Simulation summary

1. cubic mercuric fluoride: PBEsol unit cell volume 170.0 Å³, number of atoms in the cell 12